DFT results

orthorhombic titanium diphosphide (TiP<sub>2</sub>) (space group Pnma) | r2SCAN + spin-orbit coupling (remark: The undoped crystal's own electrons and holes change the coefficient by 10 μV/K or more up to 10²¹ per cm³ at 300 K, up to 10²¹ at 600 K and up to 10²¹ at 900 K, and the second set's often at heavier doping and lower temperature too. Those values, of which some even have their sign reversed, hang on the overlap, and on giving electrons and holes the same relaxation time. r2SCAN can close a real gap) | S<sub>undoped</sub>(300 K): -5 μV K⁻¹ | S<sub>undoped</sub>(600 K): -20 μV K⁻¹ | S<sub>undoped</sub>(900 K): -26 μV K⁻¹